Calculated properties

Crystal & Space group & Case & Functional & Remark & Result \\
\hline
SmOI & P4/nmm & - & HSE06 & 4f levels left out & theoretical VBM–CBM gap 4.61 eV \\
NdAuSn(21$\bar{3}$0) surface & P6$_{3}$/mmc, No. 194 & outermost layer half a plane of Nd, subsurface AuSn & r²SCAN & - & work function φ 3.45 eV \\
moganite (SiO2) & C2/c & P on Si's site, site 8f at 0.17 0.25 0.15 & r²SCAN with HSE06 band edges & - & ZPL energy for hole capture by the -1 charge state 5.84 eV; reorganization energy for hole capture by the q = -1 defect 1.83 eV; avg. phonon energy (h⁺ capture at q = -1) 79 meV; lower bound on the HR factor for hole capture at charge -1 23.2; classical barrier for nonradiative hole capture in charge state -1 2.21 eV; PL peak position for radiative hole capture by the -1 charge state 4.01 eV \\
USb2O6 & C2/m & - & r²SCAN+SOC & The undoped crystal's own electrons and holes change the coefficient by 10 μV/K or more up to 10¹⁸ per cm³ at 900 K, and the second set's often at heavier doping and lower temperature too. Those values hang on the gap, and on giving electrons and holes the same relaxation time. r2SCAN usually makes a gap too narrow. HSE06 gives these bands a gap of 2.43 eV & ratio of electrical conductivity to relaxation time along the highest-conductivity axis at 900 K without doping 0.015 ×10¹⁸ per Ω m s; relaxation-time-normalized conductivity at 900 K (undoped, second-highest principal value) 0.0096 ×10¹⁸ per Ω m s; undoped electrical conductivity normalised by relaxation time τ (third principal axis, 900 K) 0.0056 ×10¹⁸ per Ω m s \\
Cu3VTe3S & R3m & - & r²SCAN+SOC & The undoped crystal's own electrons and holes change the coefficient by 10 μV/K or more up to 10¹⁸ per cm³ at 600 K and up to 10¹⁹ at 900 K, and the second set's often at heavier doping and lower temperature too. Those values hang on the gap, and on giving electrons and holes the same relaxation time. r2SCAN usually makes a gap too narrow. HSE06 gives these bands a gap of 0.99 eV & thermoelectric power of the undoped crystal at room temperature with density-of-states scattering 921 uV/K; thermoelectric power of the undoped crystal at 600 K with density-of-states scattering 444 uV/K; thermoelectric power of the undoped crystal at 900 K with density-of-states scattering 284 uV/K \\
C12H18Al2Cl6S2 & C2/c & self-trapped electron & r²SCAN+rVV10 & - & self-trapping energy 1.07 eV; level depth from the CBM (E$_{CBM}$ − E) 2.65 eV; lattice distortion energy 1.58 eV \\
La$_{2}$IrGa & P2$_{1}$/m, No. 11 & - & r²SCAN & - & volume per atom 26.3 Å^3/atom \\
Hf$_{3}$Si$_{2}$ (110) on top of AgAlSe$_{2}$ (101) & - & - & r²SCAN+rVV10 & - & shortest nearest-neighbour distance across the interface 2.57 angstrom; interface dipole 0.107 eV \\